amorphous HfO2–Ni3Au interface
functional: r²SCAN with HSE06 band edges
remark: a learned potential made the glass; doubtful
ΦBp: 3.456 eV

amorphous ZrO2–crystalline W3AlN4 interface, with 4.5 interfacial O atoms per nm²
functional: r²SCAN with HSE06 band edges
remark: a learned potential made the glass; doubtful
ΦBp: 3.824 eV